{"compound": "orthorhombic BaF2", "space_group": "Pnma", "method": "r²SCAN+rVV10", "unit cell volume [Å³]": 210.4, "number of atoms in the cell": 12, "volume per atom [Å³]": 17.53}
{"compound": "hexagonal GeHf₂", "space_group": "#189", "method": "DFT-r2SCAN", "unit-cell volume (9 atoms) [Å³]": 174.8}
{"compound": "monoclinic C₄Hf₃Sc", "space_group": "#12", "method": "DFT-r2SCAN", "volume of the unit cell [Å³]": 200.5, "number of atoms in the cell": 16, "volume per atom [Å³]": 12.53}
{"compound": "monoclinic Au₂LaPt", "space_group": "#15", "method": "AM05", "unit cell volume [Å³]": 336.2, "number of atoms in the cell": 16}